Simulation summary

When monoclinic Ag$_2$KCsO$_4$ in C2, no. 5 ((001) in-plane biaxial strain of -1%) is calculated with HSE06+BSE, the E$_B$ of the lowest-lying direct exciton is 2.063 eV and the spectral position of the lowest-energy bright exciton is 2.304 eV.
When K2MnH6 in Fm-3m is calculated with HSE06+BSE, the E$_B$ of the lowest-lying direct exciton is 3.171 eV and the spectral position of the lowest-energy bright exciton is 1.587 eV.
We ran HSE06+BSE on orthorhombic SnCdTlKS$_4$ in I222, no. 23 and found that its E$_B$ of the lowest-lying direct exciton is 0.407 eV, its spectral position of the lowest-energy bright exciton is 3.004 eV and its index of refraction n at a wavelength of 589 nm accounting for electron-hole attraction is 2.789.
When BaSr2AlO4F in I4/mcm (-0.8% biaxial strain in the (110) plane) is calculated with HSE06+BSE, the E$_B$ of the lowest-lying direct exciton is 0.716 eV and the index of refraction n at a wavelength of 589 nm accounting for electron-hole attraction is 1.904.
When rhombohedral LuOF in R$\bar{3}$m, no. 166 (keeping the TbOF lattice) is calculated with HSE06+BSE (remark: doubtful), the E$_B$ of the lowest-lying direct exciton is 0.740 eV and the index of refraction n at a wavelength of 589 nm accounting for electron-hole attraction is 1.885.
We ran G0W0+BSE on C6H10O6 in C2 (at 4 GPa) and found that its E$_B$ of the lowest-lying direct exciton is 2.234 eV, its spectral position of the lowest-energy bright exciton is 7.173 eV and its index of refraction n at a wavelength of 589 nm accounting for electron-hole attraction is 1.591.
When trigonal PbLi$_2$F$_6$ in P$\bar{3}$1m, no. 162 is calculated with HSE06+BSE, the E$_B$ of the lowest-lying direct exciton is 2.171 eV, the spectral position of the lowest-energy bright exciton is 3.392 eV and the index of refraction n at a wavelength of 589 nm accounting for electron-hole attraction is 1.684.
When orthorhombic BiCa$_2$PO$_6$ in Cmc2$_1$, no. 36 is calculated with HSE06+BSE, the E$_B$ of the lowest-lying direct exciton is 1.014 eV, the spectral position of the lowest-energy bright exciton is 3.928 eV and the index of refraction n at a wavelength of 589 nm accounting for electron-hole attraction is 2.021.
We ran HSE06+BSE on wurtzite BeO ([1$\bar{1}$00]–[11$\bar{2}$0] shear strain: +4.5%) and found that its E$_B$ of the lowest-lying direct exciton is 0.650 eV, its spectral position of the lowest-energy bright exciton is 8.816 eV and its index of refraction n at a wavelength of 589 nm accounting for electron-hole attraction is 1.792. Measurements on unstrained BeO (bromellite (wurtzite type), P63mc) find a refractive index of 1.719 (at 589 nm). Measurements on unstrained BeO (wurtzite, P63mc) find an exciton binding energy of 175 meV.
We ran G0W0+BSE on rhombohedral SnCdNa$_2$Cl$_6$ in R3, no. 146 and found that its E$_B$ of the lowest-lying direct exciton is 0.762 eV, its spectral position of the lowest-energy bright exciton is 4.500 eV and its index of refraction n at a wavelength of 589 nm accounting for electron-hole attraction is 1.938.
We ran HSE06+BSE on tetragonal AgYBa$_2$O$_4$ in P4/mmm, no. 123 (P = 5 GPa) and found that its E$_B$ of the lowest-lying direct exciton is 0.568 eV and its index of refraction n at a wavelength of 589 nm accounting for electron-hole attraction is 2.238.
When HfZr3O8 in P1 is calculated with HSE06+BSE, the E$_B$ of the lowest-lying direct exciton is 0.534 eV, the spectral position of the lowest-energy bright exciton is 5.234 eV and the index of refraction n at a wavelength of 589 nm accounting for electron-hole attraction is 2.321.
When cubic ZrMgF$_6$ in Fm$\bar{3}$m, no. 225 is calculated with HSE06+BSE, the E$_B$ of the lowest-lying direct exciton is 3.670 eV, the spectral position of the lowest-energy bright exciton is 6.616 eV and the index of refraction n at a wavelength of 589 nm accounting for electron-hole attraction is 1.464.
When monoclinic TlSbF$_6$ in C2/m, no. 12 is calculated with HSE06+BSE, the E$_B$ of the lowest-lying direct exciton is 2.087 eV, the spectral position of the lowest-energy bright exciton is 3.818 eV and the index of refraction n at a wavelength of 589 nm accounting for electron-hole attraction is 1.649.
We ran HSE06+BSE on scheelite-type SrMoO4 in I41/a (at 16 GPa) and found that its E$_B$ of the lowest-lying direct exciton is 1.373 eV, its spectral position of the lowest-energy bright exciton is 4.141 eV and its index of refraction n at a wavelength of 589 nm accounting for electron-hole attraction is 2.069. In the lab, SrMoO4 (I41/a) at ambient pressure shows a refractive index of 1.91 (at 589 nm).
When Na2Hf2O5 in C2/m (+1.5% uniaxial strain along [100], other dimensions held) is calculated with HSE06+BSE, the E$_B$ of the lowest-lying direct exciton is 0.713 eV, the spectral position of the lowest-energy bright exciton is 4.334 eV and the index of refraction n at a wavelength of 589 nm accounting for electron-hole attraction is 1.830.